Simulation summary

Within PBEsol, 2H-SeZn (+1% strain along the [11-20] axis, no transverse cell relaxation) is found to have a minimum optical phonon frequency ω_min at the Γ point (imaginary modes negative) of 55.71 1/cm.

Within HISS, Ir3MgTi2 [P4/mmm] is found to have a minimum optical phonon frequency ω_min at the Γ point (imaginary modes negative) of 57.41 1/cm.